ZrIrSb in F-43m / r2SCAN / static relative permittivity: 21
NaLi3(SO4)2 in P21 / r2SCAN / static relative permittivity: 5
NaBiTe2 in R-3m / r2SCAN+rVV10 / static relative permittivity: 42
cubic RbZnF3, +1.5% biaxial strain in the (111) plane / PBE / static relative permittivity: 10
Ba2WO5 in P4mm / r2SCAN / static relative permittivity: 18
B-V2O5 in C2/c / r2SCAN / static relative permittivity: 92; vs measured: V2O5 (Pmmn): static permittivity 14
SnICl in Pnma / r2SCAN+rVV10 / static relative permittivity: 39
Li2SO4·H2O in P21 / r2SCAN / static relative permittivity: 5; vs measured: static permittivity 10.3 (298 K, component 22)